Calculated properties

Compound & Symmetry & System & Method & Remark & Result \\
\hline
Cs$_3$H$_5$Zn & I4/mcm & substitutional In on the Zn site & r2SCAN with HSE06 band edges & further charges may be stable & transition level above valence band (+1/-1) 2.67 eV; transition level below conduction band (+1/-1) 1.04 eV \\
Co$_3$Rh$_3$V$_2$ & Pmmm & - & r²SCAN & metallic, and in good metals electrons carry most of the heat & bulk over shear modulus 1.98; longitudinal sound speed 6.06 km/s; transverse sound speed 3.33 km/s; mean sound speed 3.71 km/s; Debye temperature 476 K; minimum lattice thermal conductivity 1.3 W/(m K) \\
ordered HgTe$_{0.5}$Se$_{0.25}$S$_{0.25}$ & I-42m & electron transport & r2SCAN + spin-orbit coupling & The undoped crystal's own electrons and holes change the coefficient by 10 μV/K or more up to 10¹⁸ per cm³ at 300 K, up to 10¹⁹ at 600 K and up to 10¹⁹ at 900 K, and the second set's often at heavier doping and lower temperature too. Those values hang on the gap, and on giving electrons and holes the same relaxation time. r2SCAN usually makes a gap too narrow. HSE06 gives these bands no gap & Seebeck coefficient at 300 K (doping 1e+18 per cm³) -69 μV/K; Seebeck coefficient at 300 K (doping 1e+19 per cm³) -94 μV/K; Seebeck coefficient at 300 K (doping 1e+20 per cm³) -27 μV/K \\
In$_4$MgPt$_2$ & R-3m & - & r²SCAN & - & unscreened plasma energy of free electrons 5.80 eV; least unscreened plasma energy over polarisations 3.79 eV; lowest plasmon 12.75 eV; plasmonic quality −ε1/ε2 at 633 nm 1.2; sunlight absorbed by an opaque piece 27 %; daylight through a 10 nm film 40 % \\
Co$_2$Ni$_5$Rh & Pbam & - & r²SCAN & - & volume 11.1 Å³ per atom \\
BrHIY & P6$_3$mc & at 1 GPa & rVV10 & - & lowest optical phonon at the zone centre (negative if imaginary) 22.77 cm⁻¹ \\
CoCr$_5$Ir$_6$ & Immm & - & r²SCAN & - & energy of formation -0.22 eV per atom \\
BrClHTl & Cm & substitutional I on the Cl site, 1 of 8 replaced & HSE & - & calculated widest gap near the Fermi level 4.087 eV; calculated gap between filled and empty levels 4.087 eV \\